| crystal | space group | case | method | result |
|---|---|---|---|---|
| orthorhombic Hf<sub>2</sub>ZrMn | Cmcm, orthorhombic | - | r2SCAN | formation energy from the elements 0.01 eV/atom |
| monoclinic La<sub>2</sub>Ta<sub>2</sub>O<sub>7</sub>F<sub>2</sub> | C2/m, monoclinic | at 300 kelvin | r2SCAN | κ<sub>L</sub> 5.8 W/mK; k<sub>L</sub> (no isotope scattering) 5.8 W/mK; lattice thermal conductivity at a grain size of 100 nm 4.3 W/mK; thermal diffusivity α (lattice only) 2.5 mm²/s; volumetric heat capacity at constant volume 2.33 MJ/(m³ K); heat-capacity-weighted phonon–phonon linewidth in per cent of frequency 2.3 |
| PdSn4 | Ccce | on the lattice of AuSn4 | r2SCAN | mean NN distance 2.826 Å; mean bond length between the Pd site and its 8 nearest neighbours 2.837 Å |
| Tl₃Ce₃US₈ | R-3m, no. 166 | - | r2SCAN+rVV10 | Ce atomic magnetic moment μ(Ce) 0.98 μB; U atomic magnetic moment μ(U) 1.90 μB |